First-principles data

[DFT (r2SCAN)] Na6ICl5 in C2/m, #12: bandgap (r2SCAN, SOC not included) = 5.11 eV
[r2SCAN shifted to the HSE06 gap] ZnScNpO6 in P-31c, #163: long-wavelength refractive index = 2.28, high-frequency dielectric constant = 5.19, refractive index at a wavelength of 589 nm = 2.40, long-wavelength birefringence = 0.117, birefringence at 589 nm = 0.146, lowest photon energy with direct absorption coefficient α_dir ≥ 1 μm⁻¹ = 2.77 eV
[DD-RSH-CAM] MgLu2O4 in Fd-3m, #227: calculated E_gap = 7.27 eV
[hybrid DFT (HSE06)] KRaLaWO6 in F-43m, #216: calculated Eg^dir = 3.95 eV, calculated fundamental gap including spin–orbit effects = 3.91 eV, calculated min. direct gap (incl. SOC) = 3.94 eV